Calculated properties

- NdLuF6 in Pmc21: r²SCAN unit cell volume (Z = 2) 200.3 Å³, volume per atom 12.52 Å³
- tetragonal Cd4SnS5 (cadmium tin sulfide) in I4/mmm, No. 139: GGA-PBEsol unit cell volume (Z = 2) 407.8 Å³, volume per atom 20.39 Å³